At the DFT-r2SCAN level, orthorhombic W2ZnO5 (No. 61) shows a volume of the unit cell of 716.2 Å³, a number of atoms in the cell of 64 and a volume per atom of 11.19 Å³.
According to DFT-PBEsol, cubic Ni5S8 (No. 216) has a cell volume (52 atoms) of 800.3 Å³.
At the GFN1-xTB (tight binding) level, rhombohedral AlIn4P3As2 (No. 160) shows a unit cell volume (hexagonal axes) of 772.5 Å³, a number of formula units Z of 3 and a volume per atom of 25.75 Å³.
According to DFT-PBEsol, Heusler SnNi2Mn (No. 225) has a unit cell volume (16 atoms) of 211.9 Å³.
At the MACE-MPA-0 (machine-learned potential) level, monoclinic Al3Ga2Sc3N8 (No. 6) shows a unit cell volume of 196.1 Å³, a number of formula units Z of 1 and a volume per atom of 12.25 Å³.
At the DFT-PBEsol level, tetragonal Au2CaO4 (No. 88) shows a volume of the conventional unit cell (Z = 4) of 359.2 Å³.
At the DFT-r2SCAN level, rhombohedral Mg7Y2 (No. 166) shows a unit cell volume (hexagonal axes) of 1368 Å³ and a number of atoms in the cell of 54.
At the DFT-r2SCAN level, orthorhombic Zr2YbO5 (No. 63) shows a conventional cell volume (Z = 4) of 473.3 Å³ and a volume per atom of 14.79 Å³.
At the DFT-r2SCAN level, Ni2TiSn (P63/mmc) shows a cell volume V of 116.3 Å³ and a number of formula units Z of 2.
According to DFT-r2SCAN, monoclinic HgP4 (No. 14) has a cell volume V of 217.3 Å³ and a number of atoms in the cell of 10.
According to PET-OMAD-S (machine-learned potential), tetragonal ordered Ga0.2Al0.8As (No. 119) has a unit cell volume (20 atoms) of 457.4 Å³.
According to DFT-r2SCAN, tetragonal In8RhCe2 (No. 123) has a unit cell volume of 269.5 Å³ and a number of atoms in the cell of 11.
At the DFT-PBEsol level, trigonal WInLaO6 (No. 149) shows a unit cell volume (9 atoms) of 127.5 Å³.
At the DFT-r2SCAN level, monazite-type LaAsO4 (P21/c) shows a unit cell volume (24 atoms) of 333.6 Å³.
At the DFT-r2SCAN level, rhombohedral CaCN2 (calcium carbodiimide) (No. 166) shows a cell volume (hexagonal axes, 12 atoms) of 174.8 Å³.
At the PET-MAD-S 1.6 (machine-learned potential) level, orthorhombic NaNbO3 (sodium niobium oxide) (No. 38) shows a volume of the unit cell (Z = 2) of 124.5 Å³ and a volume per atom of 12.45 Å³.
According to DFT-r2SCAN, M'-yttrium orthotantalate (No. 13) has a unit cell volume of 147.2 Å³ and a number of formula units Z of 2.
At the rev-vdW-DF2 level, L12 scandium trialuminide shows a volume of the conventional unit cell of 68.48 Å³ and a number of formula units Z of 1.
According to PET-OMat-S (machine-learned potential), tetragonal WHfTaC3 (No. 107) has a conventional cell volume of 136.1 Å³ and a number of formula units Z of 2.
At the DFT-PBEsol level, hexagonal AlGaIn2S6 (No. 187) shows a unit-cell volume of 206.5 Å³ and a number of atoms in the cell of 10.
At the PET-OMat-S (machine-learned potential) level, cubic LiBC4N4 (LiTCB) (No. 215) shows a volume of the unit cell (Z = 1) of 170.0 Å³.
According to r²SCAN+U, tetragonal CuMn2O4 (copper manganite) (No. 141) has a unit cell volume (28 atoms) of 295.7 Å³.
According to PBEsol+D3(BJ)+U, tetragonal Zn2STe (No. 115) has a conventional cell volume of 88.78 Å³, a number of formula units Z of 1 and a volume per atom of 22.19 Å³.
According to DFT-r2SCAN, orthorhombic Al4Rh2LaCa (No. 38) has a volume of the conventional unit cell of 321.9 Å³ and a number of atoms in the cell of 16.